Calculated properties

BaAlF5 [P212121] was studied in r2SCAN, where its vib. free energy (50 K) equals 56 meV per atom, its vib. free energy (100 K) equals 54 meV per atom, its vib. free energy (200 K) equals 42 meV per atom, its vib. free energy (298 K) equals 22 meV per atom, its vib. free energy (600 K) equals -78 meV per atom and its vib. free energy (1000 K) equals -266 meV per atom.

monoclinic Ba4Au2AsP [P2/m] was studied in r²SCAN+rVV10, where its vib. free energy (50 K) equals 14 meV per atom, its vib. free energy (100 K) equals 5 meV per atom, its vib. free energy (200 K) equals -30 meV per atom, its vib. free energy (298 K) equals -76 meV per atom, its vib. free energy (600 K) equals -263 meV per atom and its vib. free energy (1000 K) equals -571 meV per atom.

Within r2SCAN, cubic NaTl2RhF6 [Fm-3m] is found to have a vib. free energy (50 K) of 39 meV per atom, a vib. free energy (100 K) of 33 meV per atom, a vib. free energy (200 K) of 13 meV per atom, a vib. free energy (298 K) of -18 meV per atom, a vib. free energy (600 K) of -153 meV per atom and a vib. free energy (1000 K) of -390 meV per atom.

Within r2SCAN, rhombohedral MgIn2TiO6 [R3] is found to have a vib. free energy (50 K) of 66 meV per atom, a vib. free energy (100 K) of 65 meV per atom, a vib. free energy (200 K) of 57 meV per atom, a vib. free energy (298 K) of 42 meV per atom, a vib. free energy (600 K) of -40 meV per atom and a vib. free energy (1000 K) of -205 meV per atom.

rutile MnF2 [P42/mnm] was studied in r²SCAN+U, where its vib. free energy (50 K) equals 44 meV per atom, its vib. free energy (100 K) equals 42 meV per atom, its vib. free energy (200 K) equals 29 meV per atom, its vib. free energy (298 K) equals 6 meV per atom, its vib. free energy (600 K) equals -105 meV per atom and its vib. free energy (1000 K) equals -309 meV per atom.

Ca2ScNbO6 [P21/c] was studied in r2SCAN, where its vib. free energy (50 K) equals 63 meV per atom, its vib. free energy (100 K) equals 62 meV per atom, its vib. free energy (200 K) equals 54 meV per atom, its vib. free energy (298 K) equals 38 meV per atom, its vib. free energy (600 K) equals -48 meV per atom and its vib. free energy (1000 K) equals -218 meV per atom.

Within r²SCAN+U, triclinic BaSr3Co4O12 [P1] is found to have a vib. free energy (50 K) of 64 meV per atom, a vib. free energy (100 K) of 62 meV per atom, a vib. free energy (200 K) of 52 meV per atom, a vib. free energy (298 K) of 34 meV per atom, a vib. free energy (600 K) of -56 meV per atom and a vib. free energy (1000 K) of -232 meV per atom.

Within r2SCAN, Gd2Si2O7 [P41212] is found to have a vib. free energy (50 K) of 81 meV per atom, a vib. free energy (100 K) of 80 meV per atom, a vib. free energy (200 K) of 71 meV per atom, a vib. free energy (298 K) of 57 meV per atom, a vib. free energy (600 K) of -22 meV per atom and a vib. free energy (1000 K) of -180 meV per atom.